Computed values

When Ba$_2$GePd$_6$Zn (C2/m, monoclinic) is calculated with r2SCAN, the mean Bader atomic volume of barium is 26.2 Å3, the mean Bader atomic volume of palladium is 21.9 Å3, the mean Bader atomic volume of zinc is 15.9 Å3 and the mean Bader atomic volume of germanium is 17.1 Å3.
When Ag$_5$AlGa (Cmcm, orthorhombic) is calculated with r2SCAN, the mean Bader atomic volume of silver is 18.9 Å3, the mean Bader atomic volume of gallium is 15.9 Å3 and the mean Bader atomic volume of aluminum is 10.7 Å3.
We ran r2SCAN on Pt$_6$ScSn (P4/mmm, tetragonal) and found that its mean Bader atomic volume of scandium is 9.1 Å3, its mean Bader atomic volume of platinum is 17.6 Å3 and its mean Bader atomic volume of tin is 13.6 Å3.
When Ga$_5$Lu$_3$ (Pnma, orthorhombic) is calculated with r2SCAN, the mean Bader atomic volume of lutetium is 15.8 Å3 and the mean Bader atomic volume of gallium is 21.9 Å3.
When As$_3$Cu$_4$La (P4/mmm, tetragonal) is calculated with r2SCAN, the mean Bader atomic volume of lanthanum is 22.1 Å3, the mean Bader atomic volume of copper is 13.3 Å3 and the mean Bader atomic volume of arsenic is 21.4 Å3.
When DyO$_6$PuSr$_2$ (P2$_1$/c, monoclinic) is calculated with r²SCAN+U, the mean Bader atomic volume of strontium is 17.0 Å3, the mean Bader atomic volume of dysprosium is 13.3 Å3, the mean Bader atomic volume of plutonium is 14.5 Å3 and the mean Bader atomic volume of oxygen is 15.0 Å3.
We ran r2SCAN on Ag$_6$Ga$_4$Sr (P$\bar{6}$m2, hexagonal) and found that its mean Bader atomic volume of strontium is 19.7 Å3, its mean Bader atomic volume of silver is 20.4 Å3 and its mean Bader atomic volume of gallium is 17.2 Å3.
We ran r2SCAN on Ba$_2$Mg$_9$Sr (R$\bar{3}$m, rhombohedral) and found that its mean Bader atomic volume of barium is 33.4 Å3, its mean Bader atomic volume of strontium is 25.1 Å3 and its mean Bader atomic volume of magnesium is 31.2 Å3.